We ran r2SCAN on Zr$_3$C$_2$S (P6$_3$/mmc) and found that its permittivity at 633 nm (ε1) is -0.27 and its permittivity at 633 nm (ε2) is 15.
When the Sr$_7$Ge$_2$S$_6$ (110) surface (Fmm2) is calculated with r2SCAN, the surface energy is 0.3 J/m2.
We ran r2SCAN on copper bismuth titanium sulfide (CuBiTiS$_4$) (Imma) and found that its formation energy is -0.8 eV/atom.
We ran HSE06 on a random alloy of Sc$_{0.25}$Y$_{0.75}$VO$_4$ (I4$_1$/a) and found that its gaps to the conduction edge at other points (near k = (0.01, 0.27, 1)) is 4.51 eV.
When GdI$_3$·9H$_2$O (Pmmn) is calculated with r2SCAN+rVV10 shifted to the HSE06 gap, the onset of direct absorption at 1 per μm is 5.51 eV, the calculated onset above band gap is 0.20 eV, the onset of direct absorption at 10 per μm is 6.67 eV, the direct absorption at 589 nm is 0.00 per μm and the efficiency of an ideal solar cell 0.5 μm thick by direct absorption is 0.0 %.
We ran r2SCAN+U on tin vanadium oxide (SnVO$_4$) (I4$_1$md) (at T = 300 K) and found that its lattice thermal conductivity is 5.0 W/(m K), its isotopically pure lattice thermal conductivity is 5.0 W/(m K), its lattice thermal conductivity in 100 nm grains is 3.8 W/(m K), its lattice thermal diffusivity is 1.8 mm²/s, its isochoric heat capacity is 2.80 MJ/(m³ K) and its heat capacity weighted anharmonic linewidth percent of frequency is 4.1.
When Mn4CoPtNi4 (P4/m) (+3% biaxial strain in the (001) plane, other dimensions held) is calculated with optB86b-vdW (remark: not the ground state), the net magnetic moment is 1.7 μB/atom.
We ran PBEsol on Mo2CSi (Pmm2) and found that its phonon-limited resistivity at 300 K is 28 μΩ cm.
When lanthanum copper oxide (La$_6$Cu$_6$O$_{17}$) (P312) (at T = 300 K) is calculated with r2SCAN (remark: metallic, and in good metals electrons carry most of the heat; the lattice part leaves out scattering by electrons, so may be too high), the lattice thermal conductivity (a) is 1.7 W/(m K), the lattice thermal conductivity (b) is 1.7 W/(m K) and the lattice thermal conductivity (c) is 1.7 W/(m K).
We ran r2SCAN on the (001) surface plane of Co-Ga compound Co$_3$Ga (Pmmn) (terminated by CoGa over 2 Co) and found that its work function is 4.8 eV.
When the tetragonal PbTiO$_3$ (100)/rhombohedral YOF (0001) interface is calculated with r2SCAN+rVV10, the work of separation is 0.58 J/m², the shortest distance across is 2.09 Å and the interface dipole is 0.19 eV.
When the In-Sn-Pb compound In$_4$Sn$_3$Pb (C222) is calculated with HSE06, the volume is 28 Å³/atom.
We ran r2SCAN on the Y-In compound Y$_3$In (I4/mmm) and found that its resistivity times mean free path along worst axis is 66.5 ×10⁻¹⁶ Ω m².
We ran r2SCAN+rVV10 on amorphous Se$_{0.57}$Sb$_{0.43}$ (remark: a learned potential made the glass; its conductivities tend to be high) and found that its Cahill-Pohl minimum thermal conductivity at 300 K is 0.27 W/(m K), its Cahill-Pohl minimum thermal conductivity at high temperature is 0.27 W/(m K), its longitudinal speed of sound is 2.30 km/s and its transverse speed of sound is 1.22 km/s.
When electrons in α-zinc orthophosphate (C2/c) is calculated with HSE06+SOC, the Seebeck coefficient at 900 K (doping 1e+18 per cm³) is -536 μV/K, the Seebeck coefficient at 900 K (doping 1e+19 per cm³) is -339 μV/K and the Seebeck coefficient at 900 K (doping 1e+20 per cm³) is -157 μV/K.
We ran HSE06 on the S 2p3/2 core level of 3R-tungsten disulfide (R3m) and found that its binding energy from the valence band top is 161.71 eV.
When the point defect $\mathrm{Y_{Zn}}$ in wurtzite zinc oxide (P6$_3$mc) is calculated with HSE06 (remark: further charges may be stable), the transition level below conduction band (+1/0) is 0.03 eV.
We ran r2SCAN+rVV10 on C3H5ClCu2N4S (C2/c) and found that its field gradient Vzz (S) is -22.2 ×10²¹ V/m², its field gradient's asymmetry (S) is 0.77, its quadrupole coupling size (S) is 37.3 MHz, its highest NQR line (S) is 20.4 MHz, its field gradient Vzz (Cl) is 3.08 ×10²¹ V/m² and its field gradient's asymmetry (Cl) is 0.88.
When molybdenum phosphide (P6$_3$/mmc) is calculated with r2SCAN, the lowest optical phonon at the zone centre (negative if imaginary) is 119.3 cm⁻¹.
When cesium nickel iron oxide (Cs$_2$NiFeO$_4$) (P2$_1$) is calculated with r2SCAN+U, the shear modulus is 26 GPa and the Young's modulus is 67 GPa.
We ran r2SCAN with HSE06 band edges on Rb on Sm's site in RbSmMo2O8 (Pbcn) (remark: further charges may be stable) and found that its unpaired electrons outside 4f shells (charge -1) is 1 and its unpaired electrons outside 4f shells (charge -2) is 0.00.
When a sheet of In$_3$Ga$_5$Se$_4$S$_4$ (Pm) (layer count 1) is calculated with r2SCAN+D3(BJ), the cleavage energy is 0.3 J/m2.
When Mg2CuInS4 (I-42m) is calculated with r2SCAN-L, the formation energy is -1.1 eV/atom.
When K$_2$ZnSi$_4$O$_{10}$ (P2$_1$2$_1$2$_1$) is calculated with r2SCAN shifted to the HSE06 gap, the onset of direct absorption at 1 per μm is 6.37 eV, the calculated onset above band gap is 0.17 eV, the onset of direct absorption at 10 per μm is 8.02 eV, the direct absorption at 589 nm is 0.00 per μm and the efficiency of an ideal solar cell 0.5 μm thick by direct absorption is 0.0 %.